Computed values

[DFT (r2SCAN)] Mn5Si3-type Zr5Si3 (space group P63/mcm, No. 193): shear elastic modulus = 89 GPa, Young's modulus = 218 GPa [experiment: Young's modulus = 220 GPa]
[r²SCAN and r²SCAN+rVV10] Tl4GeS4 (space group Cc, No. 9): ion-clamped dielectric constant = 7.69, ε_ion = 20.6, refractive index = 2.77, birefringence Δn = 0.135, normal-incidence reflectivity from ε_∞ = 0.221, electronic dipole polarizability = 40.5 Å³ per formula unit
[LAK] PbFBr (space group P4/nmm, No. 129) (remark: doubtful: it includes the strain energy of another functional's geometry): heat of formation = -2.12 eV/atom
[DFT (r2SCAN)] Tb2Ni2Al (space group Immm, No. 71): relative increase in electrical resistivity with temperature at room temperature = 0.35 % per K, volume resistivity at 77 K = 5.4 micro-ohm cm, electrical resistivity ρ at room temperature of a 8 nm wire oriented along the most favourable of the three axes = 27 micro-ohm cm, current-weighted MFP at room temperature = 5.2 nm, Drude momentum relaxation time at room temperature = 11 fs, Wiedemann–Franz estimate of κ_e at room temperature = 25 W/m·K
[DFT (r2SCAN)] RaUSi2O8 (space group Cmcm, No. 63): energy above the convex hull = 0.0 meV/atom, E_coh per atom = 6.47 eV/atom, theoretical density = 5.89 g/cm³, ΔE_f with SOC = -3.234 eV/atom
[r²SCAN+rVV10] Cu4WSe5 (space group Cm, No. 8): average volume per atom = 20.8 Å³/atom
[r²SCAN+rVV10 shifted to the HSE06 gap] Cs2SiP2 (space group Ibam): long-wavelength refractive index = 2.36, ion-clamped dielectric constant = 5.57, n(589 nm) = 2.57, long-wavelength Δn = 0.267, birefringence at 589 nm = 0.389, direct-transition absorption onset at α = 1 × 10⁴ cm⁻¹ = 2.40 eV
[DFT (r2SCAN)] La2ScAlO (space group P4/mmm, No. 123): λ_dip (reflectance) = 660 nm, minimum reflectance of the dip = 50 %
[M11-L] K2O8IBr (space group I-4m2, No. 119): effective mass of electrons = 0.73 m0
[r²SCAN+D3(BJ)-ATM] LiNbO3-type ZnTiO3, -3% strain applied along the [0001] axis: lowest Γ-point phonon frequency excluding acoustic modes (imaginary reported as negative) = 129.3 cm-1, average high-frequency dielectric constant = 5.641, n_∞ (orientational average) = 2.375, birefringence n_∥ − n_⊥ relative to the optic axis = -0.162
[DFT (PBEsol)] Y2CuGa (space group Fm-3m), (110) surface, 4.9 Å film: DOS near E_F (about ±0.2 eV) = 0.921 states/eV per atom
[DFT (r2SCAN)] Ca2MoO4 (space group Fd-3m, No. 227): theoretical density = 4.06 g/cm³, formation energy ΔE_cp relative to the most competing phases = 222 meV/atom, E_coh per atom = 5.62 eV/atom
[PET-OMat-S+D3(BJ) (machine-learned potential)] Cd3ZnTe4 (space group Amm2, No. 38): lowest Γ-point phonon frequency excluding acoustic modes (imaginary reported as negative) = 16.09 cm-1
[DFT (r2SCAN)] Rh6Ir2Zn (space group C2/m, No. 12): heat of formation = -0.06 eV/atom
[rev-vdW-DF2] Sr2CdPbS4 (space group P2/m, No. 10) (remark: doubtful: it includes the strain energy of another functional's geometry): heat of formation = -1.44 eV/atom
[DFT (r2SCAN)] AuSb(PO4)2 (space group C2/m, No. 12): main component V_zz of the EFG tensor at Sb = -5.13 ×10²¹ V/m², η_Q(Sb) = 0.37, absolute value of the nuclear quadrupole coupling constant of antimony = 67.3 MHz, highest NQR transition frequency for Sb = 19.7 MHz, main component V_zz of the EFG tensor at P = -4.08 ×10²¹ V/m², η_Q(P) = 0.34
[r²SCAN+U+rVV10 shifted to the HSE06 gap] CaMnSn2Br8 (space group P2/m, No. 10): long-wavelength refractive index = 2.14, ion-clamped dielectric constant = 4.60, n(589 nm) = 2.26, long-wavelength Δn = 0.007, birefringence at 589 nm = 0.028, Abbe coefficient = 12
[DFT (r2SCAN)] Rb2CdH4 (space group Pnma, No. 62): occupation n_4p per Rb atom = 6.0, occupied Rb 4p band center relative to the valence band maximum = -10.07 eV, occupation n_4d per Cd atom = 10, occupied Cd 4d band center relative to the valence band maximum = -6.71 eV, occupation n_1s per H atom = 1.6, occupied H 1s band center relative to the valence band maximum = -1.04 eV
[r²SCAN with HSE06 band edges] wurtz-kesterite Ag2ZnSiS4, vacant S site, 2a (0.82, 0.34, 0.72), allowed μ_i giving the lowest defect ΔH_f (remark: further charges may be stable): defect formation energy E^f for a mid-gap Fermi level = 1.94 eV
[DFT (r2SCAN)] Zr2CuZn16 (space group R3m, No. 160): ε_2^inter(0.5 eV) = 62, ε_2^inter(0.75 eV) = 56, ε_2^inter(1 eV) = 35, ε_2^inter(1.25 eV) = 25, ε_2^inter(1.5 eV) = 25, ε_2^inter(2 eV) = 23
[r²SCAN+rVV10] C18H24N10O12Zn (space group P-1, No. 2): conduction-band density-of-states effective mass = 7.5 m0, 300 K effective density of conduction-band states N_C = 5.2e+20 cm⁻³, splitting between the lowest and second-lowest conduction bands = 0.34 eV, hole effective mass = 27 m0, valence-band density-of-states effective mass = 12 m0, valence band effective density of states N_v at room temperature = 1.1e+21 cm⁻³
[DFT (PBEsol)] Ti2InC MAX phase, biaxial ε_∥ = +1.2%, (10-10) plane: DOS near E_F (about ±0.2 eV) = 0.311 states/eV per atom, strain energy E_s = 4.026 meV/atom, average of the two in-plane principal stresses (tension taken as positive) = 3.592 GPa
[DFT (r2SCAN)] Cs3LaAc2O6 (space group C2/m): main component V_zz of the EFG tensor at La = 18.3 ×10²¹ V/m², η_Q(La) = 0.01, absolute value of the nuclear quadrupole coupling constant of lanthanum = 90.9 MHz, highest NQR transition frequency for La = 19.5 MHz, main component V_zz of the EFG tensor at Ac = 49.4 ×10²¹ V/m², η_Q(Ac) = 0.00
[DFT (r2SCAN)] TbSF (space group P4/nmm): peak center of the strongest Raman line = 278 cm-1, percentage of the total Raman spectral area in the strongest line = 46, Raman efficiency of the strongest peak = 180 ×10⁻⁹ per cm per sr, differential Raman cross section per unit volume summed over all lines = 390 ×10⁻⁹ per cm per sr, mean ε_∞ = 5.37